Calculated properties

formula	symmetry	functional	remark	result
SnTeO5	C2221	r2SCAN meta-GGA	-	volume of the unit cell 322.3 Å³; number of formula units Z 4
titanium platinum selenide TiPt2Se6	#12	r²SCAN+D3(BJ)	-	volume of the unit cell 403.9 Å³; number of atoms in the cell 18
PICl6	P-421m	r²SCAN+D3(BJ)	-	cell volume (Z = 2) 483.3 Å³
Ag3AuBi4Cr16O56	#79	r2SCAN meta-GGA	-	cell volume 2339 Å³; number of atoms in the cell 160
LaNO2Y2	#164	MACE-MPA-0 (machine-learned potential)	-	cell volume V 90.87 Å³; number of formula units Z 1; volume per atom 15.14 Å³
rhodochrosite (manganous carbonate)	#167	LAK	-	unit cell volume (hexagonal axes) 312.6 Å³; number of atoms in the cell 30
cubic boron monoarsenide	-	HSE06 hybrid DFT	-	volume of the conventional unit cell (Z = 4) 108.6 Å³; volume per atom 13.58 Å³
LaNO2Ti	#24	r²SCAN+rVV10	-	volume of the conventional unit cell 243.9 Å³; number of atoms in the cell 20
C8H5ClN4	#2	PET-OMat-S+D3(BJ) (machine-learned potential)	-	unit cell volume 403.4 Å³; number of atoms in the cell 36
strontium lead oxide SrPbO2	#11	r²SCAN+rVV10	-	unit cell volume (8 atoms) 153.8 Å³; volume per atom 19.23 Å³
hcp Ru	P63/mmc	GGA-PBE	-	unit cell volume 27.52 Å³; number of atoms in the cell 2
Sc-Cd compound Sc3Cd	#194	PET-OMat-S (machine-learned potential)	-	cell volume V (Z = 2) 184.9 Å³
Li-Pd compound LiPd7	#225	GFN1-xTB (tight binding)	-	unit-cell volume (Z = 4) 491.3 Å³; volume per atom 15.35 Å³
Zr-Co-Al compound ZrCoAl5	#123	MACE-MPA-0 (machine-learned potential)	-	unit-cell volume 112.1 Å³; number of atoms in the cell 7; volume per atom 16.01 Å³
sodium copper mercury telluride NaCuHgTe2	#115	PET-MAD-S 1.6 (machine-learned potential)	-	volume of the conventional unit cell 142.4 Å³; number of atoms in the cell 5; volume per atom 28.47 Å³
Pt-Ni-Pd compound Pt10NiPd	#8	CHGNet 0.3.0 (machine-learned potential)	-	volume of the conventional unit cell 368.2 Å³; number of atoms in the cell 24; volume per atom 15.34 Å³
Pt-Cu-Zn compound PtCu6Zn2	#12	r2SCAN meta-GGA	-	volume of the conventional unit cell (Z = 2) 222.3 Å³
ordered Sc0.5Al0.5N	#160	GGA-PBEsol	-	volume of the unit cell (hexagonal axes) 295.9 Å³; number of atoms in the cell 24
CsMgSbBr6	P312	MS-PBEl	-	cell volume 382.3 Å³; number of formula units Z 1
Mg2HgO3	R-3m	GGA-PBEsol	-	cell volume (hexagonal axes) 212.1 Å³; number of formula units Z 3
C3N5Zr8	#8	GGA-PBEsol	-	unit cell volume 388.9 Å³; number of atoms in the cell 32
thallium titanium oxide Tl2Ti4O9	#12	r2SCAN meta-GGA	-	volume of the unit cell 840.0 Å³; number of atoms in the cell 60; volume per atom 14.00 Å³
FeNbO4	Cmmm	MACE-MPA-0 (machine-learned potential)	not the ground state	cell volume (Z = 2) 138.5 Å³
PdSb2	Pnnm	DFT-LDA	-	volume of the unit cell (6 atoms) 139.8 Å³
manganese ruthenium arsenide MnRu2As	#225	r2SCAN meta-GGA	-	volume of the unit cell (Z = 4) 216.3 Å³
Sc-Ti-V-Pt compound Sc4TiVPt6	#12	PET-OMat-S (machine-learned potential)	-	volume of the conventional unit cell (24 atoms) 410.7 Å³
CuInLa2O16W4	#1	HSE06 hybrid DFT	-	volume of the unit cell (24 atoms) 345.8 Å³
Mg-Ag-Al compound Mg2AgAl	#194	GGA-PBEsol	-	unit cell volume 152.3 Å³; number of atoms in the cell 8; volume per atom 19.04 Å³
B5Al3N8	P3m1	GGA-PBEsol	-	conventional cell volume (16 atoms) 121.5 Å³
Ti-Sn compound Ti2Sn	#194	optB88-vdW	-	cell volume (6 atoms) 109.3 Å³; volume per atom 18.22 Å³
MgZn2Te3	Imm2	GGA-PBEsol	-	volume of the unit cell (12 atoms) 356.0 Å³
CuAu-I ordered InGaAs2	P-4m2	DFT-LDA	-	unit-cell volume (4 atoms) 98.78 Å³; volume per atom 24.70 Å³